Mn3VO6 (space group Cmc21) / r2SCAN+U / Neel temperature: 24 K / mean field temperature: 70 K / Curie Weiss temperature: -95 K / magnon bandwidth: 8.9 meV / fastest magnon speed: 1.4 km/s / slowest magnon speed: 0.85 km/s